DFT results

1. Al4 O12 Sb2 Sr1 (#87), holes: r²SCAN+SOC maximum power factor divided by relaxation time at room temperature 5.3 ×10¹⁰ W/(m K² s), maximum power factor divided by relaxation time at 600 K 10 ×10¹⁰ W/(m K² s), maximum power factor divided by relaxation time at 900 K 13 ×10¹⁰ W/(m K² s)
2. Ge2 Hf1 O7 Sr1 (#5): r²SCAN (remark: signs depend on the cell's orientation) second-order NLO tensor element d23 0.77 pm/V, second-order NLO tensor element d16 -0.67 pm/V, second-order NLO tensor element d14 -0.67 pm/V, second-order NLO tensor element d22 -0.26 pm/V
3. CuAlSe2(101)/TiS3(001) heterointerface: r²SCAN+rVV10 with HSE06 band edges hole barrier from CuAlSe2 into TiS3 0.13 eV, electron barrier from TiS3 into CuAlSe2 1.35 eV
4. Cu2GeSe3 (copper germanium selenide) (#9), Se_Ge, under the most favorable growth conditions for the defect: r²SCAN with HSE06 band edges (remark: further charges may be stable) E_f(q = 0, EF = E_VBM) 3.29 eV, E_f(q = -1, EF = E_VBM) 3.43 eV, E_f(q = -2, EF = E_VBM) 3.84 eV